According to PBEsol+DMFT, V2MoS8 (Cmm2) (at 1.5 GPa) has an electronic heat capacity coefficient of 12.21 mJ/(mol K²).

According to r2SCAN, Mn2Pd9Zn (P4/mmm) has a formation energy relative to the convex hull of 19 meV per atom, a cohesive energy (E_coh) of 4.08 eV atom⁻¹, a D(EF) of 0.89 per eV per atom, a Sommerfeld parameter γ from the bare DOS at EF of 25.2 mJ/(mol K²) and a mass per unit volume of 10.64 g cm⁻³.

At the PBEsol+DMFT level, Sc2CoSn (P4/mmm) shows an electronic heat capacity coefficient of 12.872 mJ/(mol K²).

According to r2SCAN, ZnMnCr4S8 (F-43m) has an isochoric heat capacity CV at T = 50 K of 45 J/(mol K), an isochoric heat capacity CV at T = 100 K of 146 J/(mol K), an isochoric heat capacity CV at T = 200 K of 266 J/(mol K), an isochoric heat capacity CV at T = 298 K of 307 J/(mol K), an isochoric heat capacity CV at T = 600 K of 337 J/(mol K) and an isochoric heat capacity CV at T = 1000 K of 344 J/(mol K).

According to r2SCAN, harmonic, at constant volume, MgHf3N (Cmcm) has a harmonic heat capacity CV at 298 K (r2SCAN) of 110.5 J/(mol K).

According to r2SCAN, Sr2GdBiO6 (P21/c) has an isochoric heat capacity CV at T = 50 K of 48 J/(mol K), an isochoric heat capacity CV at T = 100 K of 110 J/(mol K), an isochoric heat capacity CV at T = 200 K of 179 J/(mol K), an isochoric heat capacity CV at T = 298 K of 210 J/(mol K), an isochoric heat capacity CV at T = 600 K of 238 J/(mol K) and an isochoric heat capacity CV at T = 1000 K of 245 J/(mol K).

According to PBEsol+DMFT, PdAu4Ag3 (I4/mmm) (+1.2% biaxial strain in the (001) plane) has an electronic heat capacity coefficient of 5.328 mJ/(mol K²).

According to r2SCAN, Ba2IrPdAl4 (Amm2) has a formation energy relative to the convex hull of 1 meV per atom, a cohesive energy (E_coh) of 4.37 eV atom⁻¹, a D(EF) of 0.58 per eV per atom, a Sommerfeld parameter γ from the bare DOS at EF of 10.96 mJ/(mol K²), a mass per unit volume of 5.80 g cm⁻³ and an E_form (SOC) of -0.658 eV atom⁻¹.

According to PBEsol+DMFT, Y8FeSb3Se4 (R-3m) has an electronic heat capacity coefficient of 26.77 mJ/(mol K²).

At the r2SCAN+U level, CuCo3(PO4)4 (Pm) shows an isochoric heat capacity CV at T = 50 K of 48 J/(mol K), an isochoric heat capacity CV at T = 100 K of 149 J/(mol K), an isochoric heat capacity CV at T = 200 K of 300 J/(mol K), an isochoric heat capacity CV at T = 298 K of 391 J/(mol K), an isochoric heat capacity CV at T = 600 K of 521 J/(mol K) and an isochoric heat capacity CV at T = 1000 K of 566 J/(mol K).

According to r2SCAN, SrPd5Te2 (Immm) has a formation energy relative to the convex hull of 123 meV per atom, a cohesive energy (E_coh) of 3.90 eV atom⁻¹, a D(EF) of 0.53 per eV per atom, a Sommerfeld parameter γ from the bare DOS at EF of 10.00 mJ/(mol K²), a mass per unit volume of 8.82 g cm⁻³ and an E_form (SOC) of -0.533 eV atom⁻¹.

At the r2SCAN level, Mg4RhAg (P4/mmm) shows a formation energy relative to the convex hull of 12 meV per atom, a cohesive energy (E_coh) of 2.81 eV atom⁻¹, a D(EF) of 0.27 per eV per atom, a Sommerfeld parameter γ from the bare DOS at EF of 3.78 mJ/(mol K²) and a mass per unit volume of 4.74 g cm⁻³.

At the r2SCAN level, In-doped Au2Al (In on 3/8 Al sites) shows a volume change relative to the constituent elements of -4.21 %, a formation enthalpy ΔHf of -0.240 eV/atom and a formation energy relative to competing phases of 0.030 eV/atom.

According to r2SCAN, La2Zn2Ga (C2/m) has a formation energy relative to the convex hull of 57 meV per atom, a cohesive energy (E_coh) of 3.19 eV atom⁻¹, a D(EF) of 0.70 per eV per atom, a Sommerfeld parameter γ from the bare DOS at EF of 8.30 mJ/(mol K²) and a mass per unit volume of 6.63 g cm⁻³.

At the PBEsol+DMFT level, NbPt4Se8Te2 (P3m1) shows an electronic heat capacity coefficient of 18.53 mJ/(mol K²).

At the r2SCAN level, CaMg4S5 (C2/m) shows a phonon entropy Sph(50 K) of 10 J/(mol K), a phonon entropy Sph(100 K) of 60 J/(mol K), a phonon entropy Sph(200 K) of 174 J/(mol K), a phonon entropy Sph(298 K) of 260 J/(mol K), a phonon entropy Sph(600 K) of 425 J/(mol K) and a phonon entropy Sph(1000 K) of 550 J/(mol K).

According to PET-OMAD-S (machine-learned potential), ilmenite cadmium metastannate (CdSnO3) has a direction-averaged CLTE at 300 K of 9.032 ppm/K, a thermodynamic Grüneisen parameter γth at 300 K of 1.407, an isobaric heat capacity Cp at T = 300 K of 101.70 J/(mol K) and a S(298.15 K) of 112.80 J/(mol K).

At the r2SCAN level, Ag2CrO4 (Fd-3m) shows a phonon entropy Sph(50 K) of 31.5 J/(mol K), a phonon entropy Sph(100 K) of 77.7 J/(mol K), a phonon entropy Sph(200 K) of 149.1 J/(mol K), a phonon entropy Sph(298 K) of 201.6 J/(mol K), a phonon entropy Sph(600 K) of 308.0 J/(mol K) and a phonon entropy Sph(1000 K) of 392.7 J/(mol K). Experiment gives Ag2CrO4 (orthorhombic, Pnma) a standard entropy of 217.6 J/(mol K) (298.15 K).

According to r2SCAN+U, BaInCrF6 (P3m1) has an isochoric heat capacity CV at T = 50 K of 64.8 J/(mol K), an isochoric heat capacity CV at T = 100 K of 118.8 J/(mol K), an isochoric heat capacity CV at T = 200 K of 173.7 J/(mol K), an isochoric heat capacity CV at T = 298 K of 196.2 J/(mol K), an isochoric heat capacity CV at T = 600 K of 216.9 J/(mol K) and an isochoric heat capacity CV at T = 1000 K of 221.4 J/(mol K).

At the r2SCAN level, Rb2K4AuO (P1) shows a formation energy relative to the convex hull of 31 meV per atom, a cohesive energy (E_coh) of 1.89 eV atom⁻¹, a D(EF) of 0.40 per eV per atom, a Sommerfeld parameter γ from the bare DOS at EF of 7.52 mJ/(mol K²), a mass per unit volume of 2.35 g cm⁻³ and an E_form (SOC) of -0.485 eV atom⁻¹.

According to PBEsol+DMFT, TiCuAl2 (Fm-3m) has an electronic heat capacity coefficient of 12.308 mJ/(mol K²).

According to r2SCAN, Pd8ZnBi2 (C2/m) has a formation energy relative to the convex hull of 51 meV per atom, a cohesive energy (E_coh) of 3.78 eV atom⁻¹, a D(EF) of 0.42 per eV per atom, a Sommerfeld parameter γ from the bare DOS at EF of 10.8 mJ/(mol K²), a mass per unit volume of 11.97 g cm⁻³ and an E_form (SOC) of -0.218 eV atom⁻¹.

According to r2SCAN, La2Pt4AuGa3 (P-4m2) has a formation energy relative to the convex hull of 27 meV per atom, a cohesive energy (E_coh) of 5.24 eV atom⁻¹, a D(EF) of 0.35 per eV per atom, a Sommerfeld parameter γ from the bare DOS at EF of 8.3 mJ/(mol K²), a mass per unit volume of 12.3 g cm⁻³ and an E_form (SOC) of -0.971 eV atom⁻¹.

At the r2SCAN level, Pd7Pt2Bi2 (Imm2) shows a formation energy relative to the convex hull of 22 meV per atom, a cohesive energy (E_coh) of 4.22 eV atom⁻¹, a D(EF) of 0.73 per eV per atom, a Sommerfeld parameter γ from the bare DOS at EF of 19.0 mJ/(mol K²), a mass per unit volume of 13.54 g cm⁻³ and an E_form (SOC) of -0.119 eV atom⁻¹.

At the r2SCAN level, BaAu2F8 (I422) shows an isochoric heat capacity CV at T = 50 K of 82 J/(mol K), an isochoric heat capacity CV at T = 100 K of 143 J/(mol K), an isochoric heat capacity CV at T = 200 K of 204 J/(mol K), an isochoric heat capacity CV at T = 298 K of 233 J/(mol K), an isochoric heat capacity CV at T = 600 K of 262 J/(mol K) and an isochoric heat capacity CV at T = 1000 K of 270 J/(mol K).

According to PBEsol+DMFT, TiTa2WN4 (P3m1) has an electronic heat capacity coefficient of 4.568 mJ/(mol K²).

At the PBEsol+DMFT level, Ta2V3Rh (R-3m) shows an electronic heat capacity coefficient of 19.242 mJ/(mol K²).

According to r2SCAN, CaPt2Sn2 (P4/nmm) has a formation energy relative to the convex hull of 51 meV per atom, a cohesive energy (E_coh) of 4.79 eV atom⁻¹, a D(EF) of 0.39 per eV per atom, a Sommerfeld parameter γ from the bare DOS at EF of 4.65 mJ/(mol K²), a mass per unit volume of 9.93 g cm⁻³ and an E_form (SOC) of -0.762 eV atom⁻¹.

At the r2SCAN, quasi-harmonic to first order, at constant pressure, with the electrons' part, if any level, Pd2B (Pnnm) shows a heat capacity at constant pressure at 300 K (r2SCAN) of 64.8 J/(mol K).

At the PET-OMat, harmonic, at constant volume, on a structure that the potential relaxed and DFT didn't level, HfMnSn2 (Pbam) shows a lattice specific heat Cv at 298 K (harmonic phonons, ML potential) of 96.0 J/(mol K).

At the PBEsol+DMFT level, TiTaCr4 (F-43m) shows an electronic heat capacity coefficient of 10.224 mJ/(mol K²).

At the self-consistent phonons (a learned potential corrected by r2SCAN+rVV10, on DFT's structure as the potential relaxed it when warm) level, HgGe3Si4As2 (C2) (temperature: 300) shows a SCPH lattice vibrational free energy at 300 K (r2SCAN-corrected machine-learned force field) of -4.0 meV per atom, a lattice vibrational entropy at T = 300 K (SCPH, ML force field corrected to r2SCAN) of 294 J/(mol K), a lowest temperature of dynamical stability from SCPH with an r2SCAN-corrected MLIP of 0.0 K and an anharmonicity measure σ^A at 300 K without zero-point motion (SCPH, r2SCAN-corrected potential) of 0.17.